First-principles data

## YTi2N3 (P-3m1)
PET-OMat-S (machine-learned potential) results
remark: without LO-TO splitting
highest Γ-point phonon frequency: 556 cm-1

## Ba5Te3SSe (Cm), +5.4% shear strain between [001] and [010]
DFT-PBEsol results
remark: without LO-TO splitting
highest Γ-point phonon frequency: 185 cm-1

## Ca2La3Sb3O14 (R-3m)
DFT-r2SCAN results
remark: without LO-TO splitting
highest Γ-point phonon frequency: 741 cm-1

## Mg3Cu3S4Te2 (P3m1), at 2 GPa
DFT-r2SCAN results
remark: without LO-TO splitting
highest Γ-point phonon frequency: 417 cm-1